Calculated properties

RbSbB6O12 in R-3 was studied in r²SCAN+rVV10, where its conventional cell volume (hexagonal axes, Z = 6) equals 1608 Å³.

Within PBEsol, Rb3NaCuI5 in Imm2 is found to have a unit-cell volume (Z = 2) of 753.8 Å³.

Sc2Ta4O2Se11 in C2/m was studied in r²SCAN+rVV10, where its volume of the unit cell (Z = 2) equals 889.2 Å³.

Within r²SCAN, PtAs2 in Pa-3 is found to have a volume of the conventional unit cell (12 atoms) of 217.1 Å³ and a volume per atom of 18.09 Å³.

Tl2GeSe3 in P-1 was studied in PET-OMAD-S (machine-learned potential), where its volume of the unit cell (12 atoms) equals 338.4 Å³ and its volume per atom equals 28.20 Å³.

SrCoIrSi2 in I-4m2 was studied in r²SCAN, where its volume of the conventional unit cell (Z = 2) equals 172.8 Å³.

HfMoC in P3m1 was studied in PET-OMat-S (machine-learned potential), where its conventional cell volume (3 atoms) equals 42.55 Å³.

Within HSE06, Ti6TaSiC4 in P-6m2 is found to have a volume of the conventional unit cell (Z = 1) of 147.9 Å³.

BaLaAgTe3 in Cmcm was studied in r²SCAN+rVV10, where its volume of the conventional unit cell (Z = 4) equals 819.6 Å³ and its volume per atom equals 34.15 Å³.

Ag2AuSbTe4 in I-42m was studied in PET-OMAD-S (machine-learned potential), where its unit cell volume equals 511.4 Å³ and its number of atoms in the cell equals 16.

Cr3Al in Fm-3m was studied in r²SCAN, where its unit-cell volume equals 216.3 Å³, its number of atoms in the cell equals 16 and its volume per atom equals 13.52 Å³.

Within r²SCAN, Ni4PdPt3 in P4/mmm is found to have a unit cell volume (8 atoms) of 104.9 Å³.